DFT results

monoclinic Pd<sub>2</sub>CsCl<sub>8</sub> in P2/m by r2SCAN+rVV10 -> CIELAB lightness L* 66, a* value -6, b* 5, CIELAB chroma 8
HfTiCSe in R3m by DFT (r2SCAN) -> CIELAB lightness L* 69, a* value 4, b* 6, CIELAB chroma 7
trigonal MoTiP<sub>2</sub> in P-3m1 by DFT (r2SCAN) -> CIELAB lightness L* 78, a* value 0.00, b* 5, CIELAB chroma 5
ZrNb2Tc3 in P4/mmm by DFT (r2SCAN) -> CIELAB lightness L* 83, a* value 0.00, b* 3, CIELAB chroma 3
orthorhombic Nb<sub>3</sub>TaHf in Cmcm by DFT (r2SCAN) -> CIELAB lightness L* 74, a* value 10, b* -1, CIELAB chroma 10
tetragonal Pd<sub>2</sub>Ti in I4/mmm by DFT (r2SCAN) -> CIELAB lightness L* 77, a* value 0.00, b* -2, CIELAB chroma 2
SrPtSbO6 in P312 by DFT (r2SCAN) -> CIELAB lightness L* 38, a* value 0.00, b* -5, CIELAB chroma 5
tetragonal ZnAu<sub>3</sub>La<sub>2</sub>Ge<sub>4</sub> in P-4m2 by DFT (r2SCAN) -> CIELAB lightness L* 79, a* value -1, b* 0.00, CIELAB chroma 1
CaPd4Pt2 in I4/mmm by DFT (r2SCAN) -> CIELAB lightness L* 80, a* value 1, b* 4, CIELAB chroma 4
monoclinic Ag<sub>6</sub>S<sub>2</sub>F in C2/m by DFT (r2SCAN) -> CIELAB lightness L* 64, a* value -1, b* -3, CIELAB chroma 3
tetragonal AuVNb<sub>2</sub>N in P4/mmm by DFT (r2SCAN) -> CIELAB lightness L* 79, a* value 0.00, b* -3, CIELAB chroma 3
hexagonal PtY<sub>2</sub>Si<sub>3</sub> in P6/mmm by DFT (r2SCAN) -> CIELAB lightness L* 76, a* value 0.00, b* 4, CIELAB chroma 4
orthorhombic RhZr<sub>3</sub>N in Cmcm by DFT (r2SCAN) -> CIELAB lightness L* 77, a* value 1, b* 8, CIELAB chroma 8
TaCoNiZn in F-43m by DFT (r2SCAN) -> CIELAB lightness L* 78, a* value 6, b* 9, CIELAB chroma 11
tetragonal In<sub>2</sub>Rh<sub>6</sub>C in P4/mmm by DFT (r2SCAN) -> CIELAB lightness L* 84, a* value -2, b* 10, CIELAB chroma 10
rhombohedral GaPd<sub>6</sub>Sr<sub>2</sub>As in R-3m by DFT (r2SCAN) -> CIELAB lightness L* 76, a* value -1, b* 0.00, CIELAB chroma 1
monoclinic YSrBa<sub>2</sub>O<sub>4</sub> in P2/m by DFT (r2SCAN) -> CIELAB lightness L* 40, a* value 29, b* 26, CIELAB chroma 39
orthorhombic Zn<sub>3</sub>Au<sub>2</sub>Mg in Immm by DFT (r2SCAN) -> CIELAB lightness L* 89, a* value -2, b* 3, CIELAB chroma 3
orthorhombic InZr<sub>5</sub>Sc<sub>2</sub> in Amm2 by DFT (r2SCAN) -> CIELAB lightness L* 79, a* value 1, b* 0.00, CIELAB chroma 1
orthorhombic Ga<sub>2</sub>InPt in Cmcm by DFT (r2SCAN) -> CIELAB lightness L* 86, a* value -1, b* 3, CIELAB chroma 3
hexagonal CuNiSr<sub>2</sub>Sb<sub>2</sub> in P-6m2 by r2SCAN+rVV10 -> CIELAB lightness L* 65, a* value -2, b* -2, CIELAB chroma 3
cubic Pb<sub>3</sub>Sr in Pm-3m by DFT (r2SCAN) -> CIELAB lightness L* 92, a* value 1, b* 1, CIELAB chroma 1
rhombohedral Y<sub>8</sub>CTe<sub>3</sub>S<sub>3</sub> in R-3m by r2SCAN+rVV10 -> CIELAB lightness L* 66, a* value 0.00, b* 10, CIELAB chroma 10
cubic InRuNiSc in F-43m by DFT (r2SCAN) -> CIELAB lightness L* 74, a* value 2, b* -4, CIELAB chroma 4